Calculated properties

Calculations on Al_Ga-Vac_Ga in GaN with HSE06 yield a transition level above valence band (+1/0) of 0.71 eV, a transition level below conduction band (+1/0) of 2.49 eV, a transition level above valence band (0/-1) of 1.38 eV, a transition level below conduction band (0/-1) of 1.82 eV, a transition level above valence band (-1/-2) of 1.81 eV and a transition level below conduction band (-1/-2) of 1.39 eV.